Cu2ZnTiS4 (I-42m); r2SCAN; vibrational entropy (50 K): 29.6 J/(mol K); vibrational entropy (100 K): 84.0 J/(mol K); vibrational entropy (200 K): 176.8 J/(mol K); vibrational entropy (298 K): 244.8 J/(mol K); vibrational entropy (600 K): 376.8 J/(mol K); vibrational entropy (1000 K): 476.8 J/(mol K)
CaLaGa3S7 (P21); r2SCAN; vibrational entropy (50 K): 44 J/(mol K); vibrational entropy (100 K): 127 J/(mol K); vibrational entropy (200 K): 270 J/(mol K); vibrational entropy (298 K): 373 J/(mol K); vibrational entropy (600 K): 571 J/(mol K); vibrational entropy (1000 K): 721 J/(mol K)
marcasite-type FeSe2 (Pnnm); r2SCAN; vibrational entropy (50 K): 3.3 J/(mol K); vibrational entropy (100 K): 18.0 J/(mol K); vibrational entropy (200 K): 52.2 J/(mol K); vibrational entropy (298 K): 78.0 J/(mol K); vibrational entropy (600 K): 127.5 J/(mol K); vibrational entropy (1000 K): 165.0 J/(mol K); vs experiment: standard entropy = 86.82 J/(mol K) (298 K)
Cs2SiS3 (C2/m); r2SCAN+rVV10; vibrational entropy (50 K): 48.6 J/(mol K); vibrational entropy (100 K): 102.6 J/(mol K); vibrational entropy (200 K): 177.6 J/(mol K); vibrational entropy (298 K): 229.2 J/(mol K); vibrational entropy (600 K): 327.6 J/(mol K); vibrational entropy (1000 K): 402.6 J/(mol K)
A15 Zr3Sn; r2SCAN; vibrational entropy (50 K): 18.8 J/(mol K); vibrational entropy (100 K): 59.2 J/(mol K); vibrational entropy (200 K): 118.4 J/(mol K); vibrational entropy (298 K): 156.4 J/(mol K); vibrational entropy (600 K): 224.8 J/(mol K); vibrational entropy (1000 K): 275.6 J/(mol K)
C12H10Li2O6 (C2/c); r2SCAN+rVV10; vibrational entropy (50 K): 33 J/(mol K); vibrational entropy (100 K): 90 J/(mol K); vibrational entropy (200 K): 210 J/(mol K); vibrational entropy (298 K): 318 J/(mol K); vibrational entropy (600 K): 603 J/(mol K); vibrational entropy (1000 K): 885 J/(mol K)
DySBr (Pmmn); r2SCAN+rVV10; vibrational entropy (50 K): 19.2 J/(mol K); vibrational entropy (100 K): 46.8 J/(mol K); vibrational entropy (200 K): 87.9 J/(mol K); vibrational entropy (298 K): 115.2 J/(mol K); vibrational entropy (600 K): 165.9 J/(mol K); vibrational entropy (1000 K): 204.0 J/(mol K)
O3-type KCrO2; r2SCAN+U; vibrational entropy (50 K): 2.4 J/(mol K); vibrational entropy (100 K): 14.0 J/(mol K); vibrational entropy (200 K): 44.8 J/(mol K); vibrational entropy (298 K): 72.8 J/(mol K); vibrational entropy (600 K): 133.6 J/(mol K); vibrational entropy (1000 K): 182.8 J/(mol K)
C6H8CdCl2N2 (P21/m); r2SCAN+rVV10; vibrational entropy (50 K): 36 J/(mol K); vibrational entropy (100 K): 89 J/(mol K); vibrational entropy (200 K): 177 J/(mol K); vibrational entropy (298 K): 249 J/(mol K); vibrational entropy (600 K): 428 J/(mol K); vibrational entropy (1000 K): 602 J/(mol K)
TaON (I41md); r2SCAN; vibrational entropy (50 K): 4.2 J/(mol K); vibrational entropy (100 K): 15.6 J/(mol K); vibrational entropy (200 K): 39.3 J/(mol K); vibrational entropy (298 K): 59.1 J/(mol K); vibrational entropy (600 K): 102.6 J/(mol K); vibrational entropy (1000 K): 138.6 J/(mol K)
Rb2Se2O7 (C2/c); r2SCAN; vibrational entropy (50 K): 56 J/(mol K); vibrational entropy (100 K): 129 J/(mol K); vibrational entropy (200 K): 235 J/(mol K); vibrational entropy (298 K): 315 J/(mol K); vibrational entropy (600 K): 477 J/(mol K); vibrational entropy (1000 K): 609 J/(mol K)
PdP3O9 (P-1); r2SCAN; vibrational entropy (50 K): 14 J/(mol K); vibrational entropy (100 K): 49 J/(mol K); vibrational entropy (200 K): 127 J/(mol K); vibrational entropy (298 K): 198 J/(mol K); vibrational entropy (600 K): 367 J/(mol K); vibrational entropy (1000 K): 515 J/(mol K)
FeU2S5 (C2/c); r2SCAN; vibrational entropy (50 K): 28.8 J/(mol K); vibrational entropy (100 K): 86.4 J/(mol K); vibrational entropy (200 K): 187.2 J/(mol K); vibrational entropy (298 K): 258.4 J/(mol K); vibrational entropy (600 K): 392.0 J/(mol K); vibrational entropy (1000 K): 492.8 J/(mol K)
Ba2(CO3)F2 (Pbcn); r2SCAN; vibrational entropy (50 K): 21.6 J/(mol K); vibrational entropy (100 K): 69.6 J/(mol K); vibrational entropy (200 K): 150.4 J/(mol K); vibrational entropy (298 K): 208.0 J/(mol K); vibrational entropy (600 K): 324.0 J/(mol K); vibrational entropy (1000 K): 418.4 J/(mol K)
Ca3Mn2Si4O14 (C2/c); r2SCAN+U; vibrational entropy (50 K): 18 J/(mol K); vibrational entropy (100 K): 83 J/(mol K); vibrational entropy (200 K): 237 J/(mol K); vibrational entropy (298 K): 375 J/(mol K); vibrational entropy (600 K): 692 J/(mol K); vibrational entropy (1000 K): 964 J/(mol K)
B27 FeB; r2SCAN; vibrational entropy (50 K): 0.6 J/(mol K); vibrational entropy (100 K): 4.8 J/(mol K); vibrational entropy (200 K): 17.8 J/(mol K); vibrational entropy (298 K): 30.2 J/(mol K); vibrational entropy (600 K): 59.0 J/(mol K); vibrational entropy (1000 K): 83.0 J/(mol K); vs experiment: standard entropy = 27.7 J/(mol K) (298 K)